AgBS$_2$ [No. 12] was studied in DFT-r2SCAN, where its conventional cell volume (16 atoms) equals 288.2 Å³ and its volume per atom equals 18.01 Å³.

CdZn$_2$O$_3$ [No. 157] was studied in DFT-PBEsol, where its cell volume V (Z = 2) equals 158.5 Å³.

Within EAM (force field), Pd$_3$Cu [No. 47] is found to have a unit cell volume (Z = 1) of 56.52 Å³.

Zr$_3$IrCoNiAl$_3$ [No. 174] was studied in SevenNet-0 (machine-learned potential), where its unit cell volume equals 149.5 Å³ and its number of formula units Z equals 1.

Ta$_5$ReRu$_4$ [No. 166] was studied in DFT-PBE, where its volume of the unit cell (hexagonal axes, Z = 3) equals 483.6 Å³ and its volume per atom equals 16.12 Å³.

Within DFT-PBEsol, Au$_2$SiPSb [No. 38] is found to have a conventional cell volume (Z = 4) of 424.0 Å³.

Within DFT-HSE06, SrMgAg$_2$In$_2$ [No. 164] is found to have a volume of the unit cell of 151.5 Å³ and a number of atoms in the cell of 6.

MgMn2Al5 [I4/mmm] was studied in SevenNet-0 (machine-learned potential), where its unit cell volume (16 atoms) equals 240.4 Å³.